Computed values

[Boltzmann equation in r2SCAN+rVV10] PbSrO2 (space group P2_1/c), temperature: 300: average lattice thermal conductivity at room temperature from the Boltzmann transport equation with r2SCAN = 2.02 W/m-K, mean fractional phonon linewidth ⟨Γ/ω⟩ at room temperature from vdW-corrected r²SCAN = 4.6 %, r2SCAN BTE coherent share of κ_lat at room temperature = 16.00 %
[Boltzmann equation in r2SCAN] AlBPN (space group R3m), temperature: 300, grain: 20: average lattice thermal conductivity at room temperature from the Boltzmann transport equation with r2SCAN = 208.68 W/m-K, lattice thermal conductivity along the least conductive direction at room temperature (BTE, r2SCAN) = 155.43 W/m-K, κL anisotropy (max/min) at room temperature from the r²SCAN phonon BTE = 1.51, mean relative phonon linewidth at room temperature (BTE, r2SCAN) = 0.20 %, r2SCAN BTE coherent share of κ_lat at room temperature = 0.13 %, average lattice thermal conductivity at room temperature for a grain size of 20 nm (r2SCAN) = 27.0 W/m-K
[Boltzmann equation in r2SCAN] AlSi2C2N (space group R3m), temperature: 300: average lattice thermal conductivity at room temperature from the Boltzmann transport equation with r2SCAN = 283.04 W/m-K, lattice thermal conductivity along the least conductive direction at room temperature (r2SCAN) = 213 W/m-K, κL anisotropy (max/min) at room temperature from the r²SCAN phonon BTE = 1.49, mean relative phonon linewidth at room temperature (BTE, r2SCAN) = 0.16 %, r2SCAN BTE coherent share of κ_lat at room temperature = 0.04 %
[Boltzmann equation in r2SCAN+rVV10] ScAsSe3 (space group R3m), temperature: 300: average lattice thermal conductivity at room temperature from the Boltzmann transport equation with r2SCAN = 2.19 W/m-K, κ_lat along the lowest-conductivity axis (T = 300 K, r2SCAN+rVV10) = 0.91 W/m-K, κL anisotropy (max/min) at room temperature from the r²SCAN phonon BTE = 3.14, mean fractional phonon linewidth ⟨Γ/ω⟩ at room temperature from vdW-corrected r²SCAN = 4.8 %, r2SCAN BTE coherent share of κ_lat at room temperature = 9.87 %
[Boltzmann equation in r2SCAN] AlGaAuCuTe4 (space group I-4), temperature: 300: average lattice thermal conductivity at room temperature from the Boltzmann transport equation with r2SCAN = 1.42 W/m-K, lattice thermal conductivity along the least conductive direction at room temperature (BTE, r2SCAN) = 1.16 W/m-K, κL anisotropy (max/min) at room temperature from the r²SCAN phonon BTE = 1.34, mean relative phonon linewidth at room temperature (BTE, r2SCAN) = 3.63 %, r2SCAN BTE coherent share of κ_lat at room temperature = 5.68 %
[Boltzmann equation in r2SCAN] Zn3Ca3Sb4 (space group I-43d), temperature: 300: average lattice thermal conductivity at room temperature from the Boltzmann transport equation with r2SCAN = 0.79 W/m-K, lattice thermal conductivity along the least conductive direction at room temperature (BTE, r2SCAN) = 0.79 W/m-K, κL anisotropy (max/min) at room temperature from the r²SCAN phonon BTE = 1.00, mean relative phonon linewidth at room temperature (BTE, r2SCAN) = 3.80 %, r2SCAN BTE coherent share of κ_lat at room temperature = 34.78 %